Simulation summary

formula, space group, system, functional, remark, E_f (close antisite pair) [eV]
Cr3P2O8, No. 14, "single O ↔ P site swap, charge: 0", r²SCAN+U, "ends as another defect, in which an exchanged atom lies far from the site that it was given", 9.73
NbTa3Li4O12, No. 146, "single Nb ↔ Ta site swap, charge: 0", r2SCAN, -, -0.02
CaCu5-type Cu5Sr, No. 191, "single Cu ↔ Sr site swap, charge: 0", r2SCAN, "ends as another defect, in which an exchanged atom lies far from the site that it was given", 2.68
SnBi12O20, No. 197, "single Bi ↔ Sn site swap, charge: 0", r2SCAN, -, 1.09
Mg2GeSiN4, No. 31, "single Ge ↔ Si site swap, charge: 0", r2SCAN, -, 0.13
SnY4GeN2, No. 187, "single Ge ↔ Sn site swap, charge: 0", r2SCAN, "Another defect let the crystal relax to a form that is 4 meV per atom lower, so the crystal may be unstable, though in a metal so small a gain may come from the sampling of k-points", 0.19
InAuSr, No. 62, "single Au ↔ In site swap, charge: 0", r2SCAN, -, 0.57
SnLa, No. 63, "single La ↔ Sn site swap, charge: 0", r2SCAN, -, 3.76
Sr3Al3TaSi2O14, P321, "Al and Si on each other's sites, charge: 0", r2SCAN, -, 0.95
ZnCdMg14O16, No. 123, "single Cd ↔ Mg site swap, charge: 0", r2SCAN, -, -0.49
Ta2MgO6, No. 136, "single Mg ↔ Ta site swap, charge: 0", r2SCAN, -, 0.83
Fe2UB6, No. 71, "single B ↔ Fe site swap, charge: 0", r2SCAN, -, 4.23